monoclinic LaBiO4 (C2/c, No. 15), Cl substitutional on O, site 8f at 0.16 0.29 0.66, in equilibrium with the phases into which the crystal would decompose | r2SCAN with HSE06 band edges (remark: further charges may be stable) | midgap formation energy 1.69 eV
tetragonal Hg3CdS4 (I-42m, No. 121), S on the Hg site, site 2a at 0 0 0, in the growth that favours it most | r2SCAN+rVV10 with HSE06 band edges (remark: further charges may be stable) | midgap formation energy 1.47 eV
monoclinic C15H10CdO6 (P2/c, No. 13), N substitutional on O, site 4g at 0.07 0.16 0.97, in equilibrium with the phases into which the crystal would decompose | r2SCAN+rVV10 with HSE06 band edges | midgap formation energy 2.63 eV
rhombohedral Cu4Zr7S16 (R3m, No. 160), N substitutional on S, site 3a at 0 0 0.43, in the growth that favours it most | r2SCAN with HSE06 band edges | midgap formation energy 1.21 eV
triclinic Ba2YAlSe5 (P-1, No. 2), N substitutional on Se, site 2i at 0.21 0.41 0.93, in the growth that favours it most | r2SCAN+rVV10 with HSE06 band edges (remark: further charges may be stable) | midgap formation energy 2.92 eV
CdSb-type ZnAs, N substitutional on As, in the growth that favours it most | r2SCAN with HSE06 band edges | midgap formation energy 2.60 eV
MgAl2TiO6 (R3), O vacancy, site 9b at 0.06 0.7 0.28, in the growth that favours it most | r2SCAN with HSE06 band edges (remark: further charges may be stable) | midgap formation energy 0.62 eV
orthorhombic Bi2GeO5 (Cmc21, No. 36), Sn substitutional on Bi, in the growth that favours it most | r2SCAN with HSE06 band edges | midgap formation energy 1.46 eV
sinoite (Si2ON2), C substitutional on Si, in the growth that favours it most | r2SCAN with HSE06 band edges | midgap formation energy 4.51 eV
LiCl·H2O (Cmcm), interstitial H, in the growth that favours it most | r2SCAN with HSE06 band edges | midgap formation energy 2.06 eV
monoclinic AgZnPO4 (P21/c, No. 14), Cl substitutional on O, site 4e at 0.07 0.12 0.19, in the growth that favours it most | r2SCAN with HSE06 band edges | midgap formation energy 2.53 eV
tetragonal Ca4AsPO (I4mm, No. 107), La substitutional on Ca, site 2a at 0 0 0.35, in the growth that favours it most | r2SCAN with HSE06 band edges | midgap formation energy -0.29 eV